When the complex formed by tantalum on the hafnium site and lanthanum on the hafnium site in HfZrO₄ (HZO) in Pc (ordered arrangement of the alloy atoms) is calculated with PBE0, the E(+/0) - E_VBM is 0.98 eV, the acceptor ionization energy (0/-) is 5.22 eV and the E(-/2-) - E_VBM is 5.56 eV. When a nitrogen vacancy defect in baddeleyite-type tantalum oxynitride is calculated with r2SCAN with HSE06 band edges (remark: further charges may be stable), the E(3+/+) - E_VBM is 1.75 eV and the E_CBM - E(3+/+) is 1.37 eV. When vanadium on the cadmium site in brannerite-type cadmium metavanadate is calculated with HSE06, the E(3+/2+) - E_VBM is 1.53 eV, the E_CBM - E(3+/2+) is 2.15 eV, the E(2+/+) - E_VBM is 1.67 eV, the E_CBM - E(2+/+) is 2.01 eV, the E(+/0) - E_VBM is 2.99 eV and the donor ionization energy (+/0) is 0.70 eV. We ran HSE06 on a selenium vacancy defect in orthorhombic BaIn₂Se₄ in Fddd (32h position, fractional coordinates 0.0, 0.25, 0.66) (remark: further charges may be stable) and found that its E(2+/0) - E_VBM is 1.31 eV, its E_CBM - E(2+/0) is 1.36 eV, its acceptor ionization energy (0/-) is 2.49 eV and its E_CBM - E(0/-) is 0.18 eV.